Compound & Symmetry & Case & lab value & Theory & Remark & Result \\
\hline
CuCoF6 & P-1 & - & - & hybrid DFT (HSE06) & - & calculated band gap 3.2 eV \\
VSbO$_4$ & I4$_1$md & - & - & r2SCAN+U and HSE06 & signs depend on the cell's orientation & piezoelectric stress coefficient (e15) -0.16 C/m²; piezoelectric stress coefficient (e31) 0.06 C/m²; piezoelectric stress coefficient (e33) 0.17 C/m² \\
SrPdAuGa$_2$ & I$\bar{4}$m2 & - & - & DFT (r2SCAN) & - & absorption of a small sphere in water (400 to 700 nm) 35 μm²/μm³; absorption of a small sphere in water (700 to 1350 nm) 4.2 μm²/μm³ \\
Li2PbMnI6 & R3, no. 146 & - & - & hybrid DFT (HSE06) & - & calculated band gap 3.5 eV \\
fibrous red phosphorus (P) & - & for T = 300 K & - & r2SCAN+rVV10 & - & frequency below which heat is carried (50%) 71 cm-1; frequency below which heat is carried (90%) 203 cm-1 \\
spinel CoCr$_2$O$_4$ & Fd$\bar{3}$m & - & saturation moment per atom 0.0257 μB (spinel, 0 K) & DFT-LDA & - & net magnetic moment 0.0 μB per atom \\
NiIn6 & P4/mmm & - & - & DFT (r2SCAN) & - & colour CIELAB (L*) 91; colour CIELAB (a*) 0.00; colour CIELAB (b*) -1; colour CIELAB (C*) 1 \\
NASICON-type RbZr$_2$(PO$_4$)$_3$ & - & vacant zirconium site & - & r2SCAN with HSE06 band edges & - & transition level above valence band (-3/-4) 3.58 eV; transition level below conduction band (-3/-4) 2.74 eV \\
Rb$_3$USb$_3$Se$_8$ & R$\bar{3}$m & 121Sb Mössbauer resonance & - & r2SCAN+rVV10 & - & isomer shift against InSb (Sb) -8.27 mm/s \\
La$_3$NiSi$_3$ & Imm2 & - & - & DFT (r2SCAN) & - & elastic constant (C11) 118 GPa; elastic constant (C12) 46.4 GPa; elastic constant (C13) 50.1 GPa; elastic constant (C22) 122 GPa; elastic constant (C23) 44.1 GPa; elastic constant (C33) 110 GPa \\
Fr$_2$Al$_2$Sb$_2$O$_7$ & P$\bar{3}$m1 & - & - & DFT (r2SCAN) & - & electron density of states mass 1.3 m_e; effective density of conduction states at 300 K 3.9e+19 per cm³; distance to the next conduction band 1.13 eV; hole mass 10 m_e; hole density of states mass 21 m_e; effective density of valence states at 300 K 2.4e+21 per cm³ \\
Sr2Ge2Bi & P4/mbm & - & - & r2SCAN+rVV10 & - & absorption of a small sphere in water (400 to 700 nm) 14 μm²/μm³; absorption of a small sphere in water (700 to 1350 nm) 7.8 μm²/μm³ \\